* Hf3Ru4Ga [Pmmm]: DFT-r2SCAN real relative permittivity (n² − k²) at 633 nm 11, Im(ε) at 633 nm 18
* Y3IrPt2In2Sn [Amm2]: DFT-r2SCAN principal EFG component Vzz at the In site -2.11 ×10²¹ V/m², EFG asymmetry (In) 0.66, absolute value of eQV_zz/h at the indium nucleus 39.4 MHz, highest ν_NQR(In) 6.32 MHz, principal EFG component Vzz at the Sn site -2.02 ×10²¹ V/m²
* Ba3(UO2)2(As2O7)(AsO4)2 [C2/c]: r2SCAN+rVV10 G 28 GPa, Young's modulus E 72 GPa
* Ga2AlP2As [P-3m1], at 4.5 GPa: DFT-HSE06 (remark: without LO-TO splitting) top zone-centre optical mode 315 cm⁻¹
* LaPdZn2In [Imm2]: DFT-r2SCAN formation enthalpy -0.56 eV/atom
* PtTi4S8 [C2/m], (31-2) slab, Pt-terminated, with 2 S beneath and, on the other side, terminated by 2 S, with Ti, Ti, 2 S and 2 S beneath: DFT-r2SCAN average surface energy 0.38 J/m^2, mean direction-averaged surface stress (tensile positive) 0.4 N/m
* TlCoInCl6 [C2]: r2SCAN+U+rVV10 shifted to the HSE06 gap refractive index at 589 nm for light polarized along a 1.87, refractive index along the b axis at 589 nm 1.88, refractive index n in the crystallographic c direction at λ = 589 nm 1.89
* strontium azide (Sr(N3)2) [Fddd]: revPBE+D3 formation enthalpy -0.18 eV/atom [experiment: formation enthalpy 0.013 eV/atom (298 K)]
* Zr(0001) [P63/mmc] on Ge2As2Te5(0001) [P-3m1]: r2SCAN+rVV10 minimum atom–atom distance between film and substrate 2.78 angstrom, interfacial dipole energy 0.05 eV
* La3AgSiS7 [P63], P_Si: r2SCAN with HSE06 band edges (remark: further charges may be stable) charge-state transition level (+/-) referenced to the VBM 2.23 eV, charge-state transition level (+/-) under the CBM 0.57 eV, charge-state transition level (-/3-) referenced to the VBM 2.61 eV, charge-state transition level (-/3-) under the CBM 0.19 eV
* Cu2NiO3 [Pmmn]: r2SCAN+U rms displacement of Cu along the a axis at 298 K 0.064 angstrom, rms displacement of Cu along the b axis at 298 K 0.074 angstrom, rms displacement of Cu along c at 298 K 0.090 angstrom, rms displacement of Ni along the a axis at 298 K 0.061 angstrom, rms displacement of Ni along the b axis at 298 K 0.074 angstrom, rms displacement of Ni along c at 298 K 0.073 angstrom
* SrTa2O6 [P4/mmm], +2% biaxial strain in the (001) plane, other dimensions held: DFT-HSE06 theoretical energy band gap 3.46 eV [experiment: unstrained SrTa2O6 (phase not stated): band gap 4.4 eV (powder)]
* SrCo2Si2 [Cmcm]: DFT-HSE06 theoretical energy band gap 0.00 eV
* MnCoTe [F-43m]: LDA+SOC electronic DOS in a window of about ±0.2 eV centered on the Fermi energy 0.415 states/eV per atom, largest atomic spin magnetic moment 3.301 μ_B, largest absolute orbital contribution to an atom's magnetic moment 0.031 μ_B
* Zn2Pb2AsP2Sb [C2]: DFT (LDA) electronic DOS in a window of about ±0.2 eV centered on the Fermi energy 0.078 states/eV per atom
* W2NiB2 [Immm]: DFT-r2SCAN g(EF) 0.29 per eV per atom